When a (100) slab of Cu$_2$CeSi$_2$ (ca. 8 Å thick, outermost cerium exchanged for yttrium) is calculated with PBEsol+SOC, the density of electronic states g(E) within roughly 0.2 eV on either side of the Fermi level is 0.995 states/eV per atom.

When Ti2GeN (space group P63/mmc) (+6.75% shear strain between [0001] and [1-100]) is calculated with OFR2, the density of electronic states g(E) within roughly 0.2 eV on either side of the Fermi level is 0.526 states/eV per atom, the energy relative to the unstrained structure is 22.74 meV/atom and the shear stress is 8.502 GPa.

We ran rev-vdW-DF2 on cubic PtIr (space group Pm$\bar{3}$m) and found that its density of electronic states g(E) within roughly 0.2 eV on either side of the Fermi level is 1.511 states/eV per atom and its average band velocity magnitude at E$_F$ is 3.648 10⁵ m/s.

When hexagonal SnNiAu (space group P$\bar{6}$2m) (+1.6% (11$\bar{2}$0) biaxial strain, out-of-plane dimension fixed) is calculated with DFT-r2SCAN, the density of electronic states g(E) within roughly 0.2 eV on either side of the Fermi level is 0.584 states/eV per atom, the energy relative to the unstrained structure is 6.082 meV/atom and the average of the two in-plane principal stresses (tension taken as positive) is 3.411 GPa.

We ran HSE12s on rhombohedral PdMg$_3$Ca$_2$ (space group R$\bar{3}$m) (remark: doubtful) and found that its density of electronic states g(E) within roughly 0.2 eV on either side of the Fermi level is 0.391 states/eV per atom.

We ran DFT-PBEsol on orthorhombic Sn$_5$C$_4$O (space group Immm) (biaxial ε$_∥$ = +3%, (001) plane) and found that its density of electronic states g(E) within roughly 0.2 eV on either side of the Fermi level is 0.171 states/eV per atom, its energy relative to the unstrained structure is 23.64 meV/atom and its average of the two in-plane principal stresses (tension taken as positive) is 8.763 GPa.

When the monoclinic Ni$_8$PtCo$_2$(001) surface (space group C2/m) (10.7 Å slab) is calculated with HISS (remark: doubtful: the cells may be in different spin or electronic states, so their differences needn't come from the stated change), the density of electronic states g(E) within roughly 0.2 eV on either side of the Fermi level is 0.240 states/eV per atom, the spin polarization near the Fermi level is -10.91 % and the maximum local spin moment is 2.374 Bohr magnetons.

When rhombohedral Sn$_2$TiTe$_6$ (space group R$\bar{3}$) is calculated with DFT (LDA), the density of electronic states g(E) within roughly 0.2 eV on either side of the Fermi level is 0.768 states/eV per atom.